At the DFT (r2SCAN) level, Al$_{2}$AgBa (Cmcm) shows a unit-cell volume of 417.8 Å³ and a number of atoms in the cell of 16.
According to DFT (PBEsol), NbCu$_{3}$S$_{4}$ (I$\bar{4}$2m) has a unit-cell volume (Z = 2) of 290.2 Å³.
At the DFT (r2SCAN) level, MgTi2B6 (P6/mmm) shows a unit-cell volume (9 atoms) of 79.92 Å³ and a volume per atom of 8.880 Å³.
At the DFT (r2SCAN) level, Pa$_{3}$LiO$_{8}$ (Pm$\bar{3}$m) shows a unit-cell volume of 150.6 Å³ and a number of formula units Z of 1.
According to DFT (PBE), zinc-blende ZnO has a unit-cell volume of 98.38 Å³ and a number of atoms in the cell of 8.
According to MACE-MPA-0 (machine-learned potential), RuMn$_{4}$Ta (F$\bar{4}$3m) has a unit-cell volume (24 atoms) of 298.4 Å³.
At the DFT (PBEsol) level, ordered Cs$_{0.75}$K$_{0.25}$LiO (P1) shows a unit-cell volume of 295.4 Å³ and a number of atoms in the cell of 12.
According to DFT (r2SCAN), Ag$_{2}$SrTe$_{2}$ (C2/c) has a unit-cell volume of 625.2 Å³ and a number of formula units Z of 4.